- tetragonal InGaP2(001) [zincblende (100)] on tetragonal Pb2ZrTiO6(110) [perovskite (100)]: r²SCAN+rVV10 with HSE06 band edges E_v(InGaP2) - E_v(Pb2ZrTiO6) 1.34 eV
- cubic SrS(100) on cubic ZnS(100): r²SCAN+rVV10 with HSE06 band edges E_v(SrS) - E_v(ZnS) -0.140 eV, E_c(SrS) - E_c(ZnS) -0.127 eV